Au4GaSn5 in Immm; DFT-r2SCAN; G: 13.9 GPa; elastic modulus: 39.1 GPa; Poisson's ratio σ: 0.40; crystal density: 9.74 g/cm3; bulk modulus B: 66.5 GPa; A^U: 0.88
CrFe4 in Fmmm; DFT-r2SCAN; bulk resistivity times mean free path along the axis where the product is largest: 14.4 ×10⁻¹⁶ Ω m²; transport spin polarization: 34 %
KLaMnWO6 in P21; r2SCAN+U; formation energy relative to the convex hull: 0.0 meV atom⁻¹; crystal density: 6.52 g/cm3
Y4PtS2 in Cmcm, (001) surface, ending in Y over YPt; DFT-r2SCAN; electron work function: 2.90 eV
Zr3Ta3FeGa2 in P-62m; DFT-r2SCAN; heat of formation: -0.30 eV/atom
Al7P5As2 in R3m; DFT-PBEsol; hole conductivity effective mass (directional harmonic mean): 0.394 m0; VRH shear modulus G: 43.86 GPa; aggregate Young's modulus Y (VRH): 111.8 GPa; stiffness matrix element C11: 149.6 GPa; stiffness matrix element C12: 53.54 GPa
Li2PbPuBr8 in P-1; r2SCAN+rVV10; hole effective mass mh* at 5° from [001]: 0.96 m0; effective mass of holes in a direction inclined at 10° to [1−10]: 2.8 m0; effective mass of holes in a direction inclined at 12° to [110]: 6.0 m0
Zr/CdS(0001) Schottky junction; DFT-r2SCAN; interface energy: -1.98 J m⁻²
ordered Hg0.5Zn0.5Se in Pna21; r2SCAN+rVV10; heat capacity per unit mass at constant volume and 298 K: 0.226 J g⁻¹ K⁻¹
Au2AsP2 in C2/m, positive charge carriers (holes); HSE06+SOC; peak thermoelectric power factor per relaxation time at 300 K for a thermopower magnitude of 100 μV/K or more: 3.7 ×10¹⁰ W/(m K² s)
RhGeS in P21; DFT-HSE06; calculated electronic band gap: 0.98 eV
TaN(11-20) (P-62m) with a tetragonal TiAl(110) overlayer; r2SCAN+rVV10; shortest nearest-neighbour distance across the interface: 1.92 angstrom
C2Si3 in Imma, at 1.5 GPa; GFN1-xTB (tight binding) (remark: doubtful: it relaxed to a cell whose proportions differ from the given one's by over 8%); density of states within about 0.2 eV of the Fermi energy: 0.209 states/eV per atom
Li3FeIrO5 in P-1; r2SCAN+U; Curie-Weiss temperature θCW: 38 K
Pd8Ge2Bi in C2/m; DFT-r2SCAN; Im ε_inter at ħω = 3 eV: 11; Im ε_inter at ħω = 5 eV: 6.3
RbNaPoCl6 in P312; r2SCAN+rVV10; energy separation ΔE to the next valence band: 0.28 eV